Task: estimate the r²SCAN+D4, harmonic, at constant volume result for triclinic TiS2C2N2Cl2 (P-1, no. 2).
Answer: harmonic heat capacity at 298 K by r2SCAN 171.9 J/(mol K)

Task: estimate the r²SCAN, harmonic, at constant volume result for LaAcO3 (P3m1).
Answer: harmonic heat capacity at 298 K by r2SCAN 109.0 J/(mol K)

Q: What does r²SCAN, harmonic, at constant volume give for tetragonal BeLiGe (P4/nmm, no. 129) (element: Ge)?
A: The harmonic heat capacity at 298 K by r2SCAN is 63.9 J/(mol K).

Q: What does r²SCAN, harmonic, at constant volume give for rhombohedral TlSbB2O6 (R-3, no. 148)?
A: The harmonic heat capacity at 298 K by r2SCAN is 158 J/(mol K).

Task: estimate the r²SCAN+rVV10, harmonic, at constant volume result for orthorhombic BiAgK2 (Cmcm, no. 63) (element: Ag).
Answer: harmonic heat capacity at 298 K by r2SCAN 98.0 J/(mol K)

Task: estimate the r²SCAN+rVV10, harmonic, at constant volume result for trigonal Ca2BaAs2 (P-3m1, no. 164).
Answer: harmonic heat capacity at 298 K by r2SCAN 119.5 J/(mol K)

Task: estimate the r²SCAN, harmonic, at constant volume result for rhombohedral NiLaO3 (R-3c, no. 167).
Answer: harmonic heat capacity at 298 K by r2SCAN 103.0 J/(mol K)

Q: What does r²SCAN, harmonic, at constant volume give for tetragonal Al4Pa (I4/mmm, no. 139)?
A: The harmonic heat capacity at 298 K by r2SCAN is 111.0 J/(mol K).

Task: estimate the r²SCAN+rVV10, harmonic, at constant volume result for tetragonal MgTlLiTe2 (I-4m2, no. 119) (element: Tl).
Answer: harmonic heat capacity at 298 K by r2SCAN 117.0 J/(mol K)

In the lab, TiN (cubic, Fm-3m) shows a heat capacity of 36.8 J/(mol K).
Task: estimate the r²SCAN, harmonic, at constant volume result for hexagonal TiN (P63/mmc, no. 194).
Answer: harmonic heat capacity at 298 K by r2SCAN 36.6 J/(mol K)

Q: What does r²SCAN, harmonic, at constant volume give for cubic GaTiCo2 (Fm-3m, no. 225)?
A: The harmonic heat capacity at 298 K by r2SCAN is 90.8 J/(mol K).

When MgS (Fm-3m) is measured, the heat capacity is 45.6 J/(mol K) (298 K).
Task: estimate the r²SCAN+rVV10, harmonic, at constant volume result for wurtzite MgS (P63mc).
Answer: harmonic heat capacity at 298 K by r2SCAN 43.6 J/(mol K)